First-principles data

Task: estimate the r²SCAN result for La3Ga2Si2 [C2/m].
Answer: energy above the convex hull 48 meV atom⁻¹, atomisation energy per atom 4.59 eV atom⁻¹, density of states at the Fermi level 0.42 per eV per atom, Sommerfeld constant without mass enhancement 6.93 mJ/(mol K²) and D_calc 5.86 g/cm^3

Q: What does r²SCAN give for VFeBeGa [F-43m]?
A: The energy above the convex hull is 129 meV atom⁻¹, the atomisation energy per atom is 4.11 eV atom⁻¹, the density of states at the Fermi level is 0.10 per eV per atom, the Sommerfeld constant without mass enhancement is 0.92 mJ/(mol K²) and the D_calc is 6.84 g/cm^3.

Q: What does r²SCAN give for CaRhPd2In4 [R-3m]?
A: The energy above the convex hull is 97 meV atom⁻¹, the atomisation energy per atom is 3.70 eV atom⁻¹, the density of states at the Fermi level is 0.42 per eV per atom, the Sommerfeld constant without mass enhancement is 7.84 mJ/(mol K²) and the D_calc is 7.98 g/cm^3.

Task: estimate the r²SCAN result for LaPd2Al3 [P6/mmm].
Answer: energy above the convex hull 0.0 meV atom⁻¹, atomisation energy per atom 4.70 eV atom⁻¹, density of states at the Fermi level 0.42 per eV per atom, Sommerfeld constant without mass enhancement 6.00 mJ/(mol K²) and D_calc 6.44 g/cm^3

Q: What does r²SCAN give for NiPdAs4 [P21/c]?
A: The energy above the convex hull is 20 meV atom⁻¹, the atomisation energy per atom is 3.66 eV atom⁻¹, the density of states at the Fermi level is 0.20 per eV per atom, the Sommerfeld constant without mass enhancement is 2.82 mJ/(mol K²) and the D_calc is 7.54 g/cm^3.

Task: estimate the r²SCAN result for Nb2FeRh9 [P4/mmm].
Answer: energy above the convex hull 12 meV atom⁻¹, atomisation energy per atom 5.96 eV atom⁻¹, density of states at the Fermi level 0.61 per eV per atom, Sommerfeld constant without mass enhancement 17.2 mJ/(mol K²) and D_calc 11.42 g/cm^3

Task: estimate the r²SCAN result for V6IrAs [Pm-3].
Answer: energy above the convex hull 56 meV atom⁻¹, atomisation energy per atom 5.24 eV atom⁻¹, density of states at the Fermi level 1.04 per eV per atom, Sommerfeld constant without mass enhancement 19.60 mJ/(mol K²), D_calc 8.91 g/cm^3 and ΔHf (incl. SOC) -0.495 eV atom⁻¹

Q: What does r²SCAN give for Cs4IrO6 [R-3c]?
A: The energy above the convex hull is 32 meV atom⁻¹, the atomisation energy per atom is 3.70 eV atom⁻¹, the density of states at the Fermi level is 0.38 per eV per atom, the Sommerfeld constant without mass enhancement is 9.9 mJ/(mol K²), the D_calc is 5.57 g/cm^3 and the ΔHf (incl. SOC) is -1.267 eV atom⁻¹.

Task: estimate the r²SCAN result for Sr2ScZn3Sn4 [P-4m2].
Answer: energy above the convex hull 50 meV atom⁻¹, atomisation energy per atom 2.99 eV atom⁻¹, density of states at the Fermi level 0.36 per eV per atom, Sommerfeld constant without mass enhancement 8.4 mJ/(mol K²), D_calc 5.79 g/cm^3 and ΔHf (incl. SOC) -0.480 eV atom⁻¹

Task: estimate the r²SCAN result for ScFeRh2 [P4/mmm].
Answer: energy above the convex hull 35 meV atom⁻¹, atomisation energy per atom 5.51 eV atom⁻¹, density of states at the Fermi level 0.39 per eV per atom, Sommerfeld constant without mass enhancement 3.72 mJ/(mol K²) and D_calc 8.61 g/cm^3

Task: estimate the r²SCAN result for PdPtZn4 [C2/m].
Answer: energy above the convex hull 46 meV atom⁻¹, atomisation energy per atom 3.06 eV atom⁻¹, density of states at the Fermi level 0.27 per eV per atom, Sommerfeld constant without mass enhancement 3.84 mJ/(mol K²), D_calc 11.11 g/cm^3 and ΔHf (incl. SOC) -0.435 eV atom⁻¹

Q: What does r²SCAN give for YIrGe [P-62m]?
A: The energy above the convex hull is 32 meV atom⁻¹, the atomisation energy per atom is 6.03 eV atom⁻¹, the density of states at the Fermi level is 0.27 per eV per atom, the Sommerfeld constant without mass enhancement is 1.92 mJ/(mol K²), the D_calc is 10.66 g/cm^3 and the ΔHf (incl. SOC) is -0.973 eV atom⁻¹.

Q: What does r²SCAN give for Pt5ZnP [P4/mmm]?
A: The energy above the convex hull is 0.0 meV atom⁻¹, the atomisation energy per atom is 5.22 eV atom⁻¹, the density of states at the Fermi level is 0.40 per eV per atom, the Sommerfeld constant without mass enhancement is 6.58 mJ/(mol K²), the D_calc is 16.96 g/cm^3 and the ΔHf (incl. SOC) is -0.431 eV atom⁻¹.

Task: estimate the r²SCAN result for Y2NiAs2 [P63/mmc].
Answer: energy above the convex hull 36 meV atom⁻¹, atomisation energy per atom 5.14 eV atom⁻¹, density of states at the Fermi level 0.24 per eV per atom, Sommerfeld constant without mass enhancement 2.80 mJ/(mol K²) and D_calc 6.22 g/cm^3

Q: What does r²SCAN give for Nb3V2B6 [Cmmm]?
A: The energy above the convex hull is 43 meV atom⁻¹, the atomisation energy per atom is 6.80 eV atom⁻¹, the density of states at the Fermi level is 0.31 per eV per atom, the Sommerfeld constant without mass enhancement is 8.0 mJ/(mol K²) and the D_calc is 6.73 g/cm^3.

Q: What does r²SCAN give for Li3MnSc2S6 [C2/m]?
A: The energy above the convex hull is 28 meV atom⁻¹, the atomisation energy per atom is 4.52 eV atom⁻¹, the density of states at the Fermi level is 0.09 per eV per atom, the Sommerfeld constant without mass enhancement is 2.5 mJ/(mol K²) and the D_calc is 2.85 g/cm^3.

Q: What does r²SCAN give for RuPd2Al3 [P4/mmm]?
A: The energy above the convex hull is 28 meV atom⁻¹, the atomisation energy per atom is 5.09 eV atom⁻¹, the density of states at the Fermi level is 0.26 per eV per atom, the Sommerfeld constant without mass enhancement is 3.66 mJ/(mol K²) and the D_calc is 7.91 g/cm^3.

Q: What does r²SCAN give for CoCu3Al4 [P4/mmm]?
A: The energy above the convex hull is 21 meV atom⁻¹, the atomisation energy per atom is 4.15 eV atom⁻¹, the density of states at the Fermi level is 0.16 per eV per atom, the Sommerfeld constant without mass enhancement is 3.12 mJ/(mol K²) and the D_calc is 5.93 g/cm^3.

Q: What does r²SCAN give for NdRuSn3 [Pm-3n] (remark: 4f levels left out)?
A: The energy above the convex hull is 0.0 meV atom⁻¹, the density of states at the Fermi level is 0.51 per eV per atom, the Sommerfeld constant without mass enhancement is 6.05 mJ/(mol K²), the D_calc is 8.61 g/cm^3 and the ΔHf (incl. SOC) is -0.512 eV atom⁻¹.

Q: What does r²SCAN give for Ca2Zn2In3 [Cmcm]?
A: The energy above the convex hull is 115 meV atom⁻¹, the atomisation energy per atom is 2.41 eV atom⁻¹, the density of states at the Fermi level is 0.44 per eV per atom, the Sommerfeld constant without mass enhancement is 7.28 mJ/(mol K²) and the D_calc is 5.33 g/cm^3.

Task: estimate the r²SCAN result for BaRh3Ge6 [Cmcm].
Answer: energy above the convex hull 56 meV atom⁻¹, atomisation energy per atom 4.63 eV atom⁻¹, density of states at the Fermi level 0.34 per eV per atom, Sommerfeld constant without mass enhancement 8.0 mJ/(mol K²) and D_calc 7.54 g/cm^3

Q: What does r²SCAN give for Sc2FeAl3 [R-3m]?
A: The energy above the convex hull is 7 meV atom⁻¹, the atomisation energy per atom is 4.37 eV atom⁻¹, the density of states at the Fermi level is 0.75 per eV per atom, the Sommerfeld constant without mass enhancement is 10.56 mJ/(mol K²) and the D_calc is 3.66 g/cm^3.

Q: What does r²SCAN give for MnRh12Pt3 [P4/mmm]?
A: The energy above the convex hull is 61 meV atom⁻¹, the atomisation energy per atom is 5.41 eV atom⁻¹, the density of states at the Fermi level is 1.32 per eV per atom, the Sommerfeld constant without mass enhancement is 49.8 mJ/(mol K²), the D_calc is 13.89 g/cm^3 and the ΔHf (incl. SOC) is -0.074 eV atom⁻¹.

Task: estimate the r²SCAN result for PrCdGa [P-62m].
Answer: energy above the convex hull 9 meV atom⁻¹, density of states at the Fermi level 0.13 per eV per atom, Sommerfeld constant without mass enhancement 0.93 mJ/(mol K²) and D_calc 7.42 g/cm^3

Q: What does r²SCAN give for Ga4Al2Bi [C2/m]?
A: The energy above the convex hull is 171 meV atom⁻¹, the atomisation energy per atom is 2.81 eV atom⁻¹, the density of states at the Fermi level is 0.38 per eV per atom, the Sommerfeld constant without mass enhancement is 6.37 mJ/(mol K²), the D_calc is 6.48 g/cm^3 and the ΔHf (incl. SOC) is 0.169 eV atom⁻¹.

Q: What does r²SCAN give for Ni5ZnS [P4/mmm]?
A: The energy above the convex hull is 59 meV atom⁻¹, the atomisation energy per atom is 4.18 eV atom⁻¹, the density of states at the Fermi level is 0.26 per eV per atom, the Sommerfeld constant without mass enhancement is 4.20 mJ/(mol K²) and the D_calc is 8.26 g/cm^3.

Task: estimate the r²SCAN result for Ti2Pd3Au2 [C2/m].
Answer: energy above the convex hull 84 meV atom⁻¹, atomisation energy per atom 4.59 eV atom⁻¹, density of states at the Fermi level 0.65 per eV per atom, Sommerfeld constant without mass enhancement 10.64 mJ/(mol K²), D_calc 12.12 g/cm^3 and ΔHf (incl. SOC) -0.533 eV atom⁻¹

Task: estimate the r2SCAN+rVV10 result for Ba3GaSb [C2/m].
Answer: energy above the convex hull 88 meV atom⁻¹, atomisation energy per atom 3.29 eV atom⁻¹, density of states at the Fermi level 0.18 per eV per atom, Sommerfeld constant without mass enhancement 2.15 mJ/(mol K²), D_calc 4.91 g/cm^3 and ΔHf (incl. SOC) -0.793 eV atom⁻¹

Task: estimate the r²SCAN result for Pd3Pt2 [I4/mmm].
Answer: energy above the convex hull 12 meV atom⁻¹, atomisation energy per atom 4.76 eV atom⁻¹, density of states at the Fermi level 1.46 per eV per atom, Sommerfeld constant without mass enhancement 17.25 mJ/(mol K²), D_calc 15.63 g/cm^3 and ΔHf (incl. SOC) -0.027 eV atom⁻¹

Q: What does r²SCAN give for AlV2Se4 [Fd-3m]?
A: The energy above the convex hull is 31 meV atom⁻¹, the atomisation energy per atom is 4.29 eV atom⁻¹, the density of states at the Fermi level is 0.75 per eV per atom, the Sommerfeld constant without mass enhancement is 12.39 mJ/(mol K²) and the D_calc is 4.95 g/cm^3.

Experimentally, CoSi (P213) has a Sommerfeld coefficient of 1.3 mJ/(mol K²) and a density of 6.5 g/cm³ (B20).
Q: What does r²SCAN give for B20 cobalt monosilicide (CoSi) [P213]?
A: The energy above the convex hull is 0.0 meV atom⁻¹, the atomisation energy per atom is 5.18 eV atom⁻¹, the density of states at the Fermi level is 0.14 per eV per atom, the Sommerfeld constant without mass enhancement is 0.68 mJ/(mol K²) and the D_calc is 6.86 g/cm^3.

Q: What does r²SCAN give for Mg2InN [R-3m]?
A: The energy above the convex hull is 46 meV atom⁻¹, the atomisation energy per atom is 3.22 eV atom⁻¹, the density of states at the Fermi level is 0.22 per eV per atom, the Sommerfeld constant without mass enhancement is 2.12 mJ/(mol K²) and the D_calc is 4.34 g/cm^3.